We ran LDA on Cr3 Mo1 O12 (space group Cmmm, no. 65) and found that its unit cell volume (32 atoms) is 377.5 Å³.
When Ac2MgSnO6 (space group P21/c) is calculated with r²SCAN, the unit cell volume (20 atoms) is 270.2 Å³.
When Mo1 Nb1 W5 (space group Fmm2, no. 42) is calculated with r²SCAN, the unit cell volume is 451.2 Å³, the number of formula units Z is 4 and the volume per atom is 16.11 Å³.
When Mg1 Se6 Zn5 (space group Cm, no. 8) is calculated with r²SCAN, the cell volume (Z = 2) is 559.7 Å³ and the volume per atom is 23.32 Å³.
We ran PBE on Cs2TlBiBr6 (space group I4/mmm) and found that its unit cell volume is 884.8 Å³ and its number of formula units Z is 2.
We ran r2SCAN+rVV10 on Ga3 Ge6 Hf6 Si1 Te2 (space group I-4m2, no. 119) and found that its volume of the unit cell is 667.4 Å³ and its number of atoms in the cell is 36.
We ran r2SCAN+rVV10 on cotunnite-type tin(II) chloride (space group Pnma, no. 62) and found that its conventional cell volume is 314.4 Å³, its number of formula units Z is 4 and its volume per atom is 26.20 Å³.
We ran MACE-MPA-0 (machine-learned potential) on cubic zinc(II) selenide and found that its volume of the conventional unit cell is 189.9 Å³ and its number of atoms in the cell is 8.
When BaSr4Au2O8 (space group I4/mmm) is calculated with PBEsol, the cell volume V is 459.8 Å³, the number of atoms in the cell is 30 and the volume per atom is 15.33 Å³.
When Sc2 Se1 Te3 Zn1 (space group P1, no. 1) is calculated with PBEsol, the unit cell volume is 221.8 Å³ and the number of formula units Z is 1.
When Al1 Cd2 In3 Se8 (space group R-3m, no. 166) is calculated with PBEsol, the unit cell volume (hexagonal axes) is 1063 Å³ and the number of formula units Z is 3.
We ran HSEsol on NaMg2AlTe4 (space group I-4) and found that its unit cell volume is 534.6 Å³ and its number of atoms in the cell is 16.